Calculated properties

Crystal; Space group; Method; Largest longitudinal e [C/m²]; Largest longitudinal d [pC/N]; Largest shear d [pC/N]; Size of hydrostatic d [pC/N]; Largest longitudinal g [mV m/N]; Largest thickness coupling k2 [%]
Sr4LaMn5O13; Pm; r²SCAN+U and HSE06; 0.20; 1.3; 1.6; 0.6; 7.0; 0.1